| crystal | symmetry | theory | result |
|---|---|---|---|
| orthorhombic CSe2 | Pnma | r2SCAN+rVV10 | cell volume V (12 atoms) 343.1 Å³ |
| Ba2AlGaSn2H2 | P3m1 | DFT (PBEsol) | cell volume V 373.8 Å³; number of atoms in the cell 16; volume per atom 23.36 Å³ |
| Cr2SiO4 | Fddd | PBEsol, at 300 K with vibrations, on the crystal relaxed again in that | cell volume V 598.1 Å³; number of atoms in the cell 56; volume per atom 10.68 Å³ |
| monoclinic Cu4CoGe2S7 | C2 | r2SCAN meta-GGA | cell volume V (28 atoms) 508.8 Å³; volume per atom 18.17 Å³ |
| Mo2GaC MAX phase | P63/mmc | PET-OMat-S (machine-learned potential) | cell volume V (8 atoms) 107.6 Å³ |
| monoclinic AgZn2AlSeS3 | Cm | r2SCAN meta-GGA | cell volume V (16 atoms) 338.3 Å³; volume per atom 21.14 Å³ |
| hexagonal YCuAs | P-6m2 | optB88-vdW | cell volume V (Z = 1) 58.12 Å³ |
| Cu7Ag | Fm-3m | rev-vdW-DF2 | cell volume V (32 atoms) 400.0 Å³ |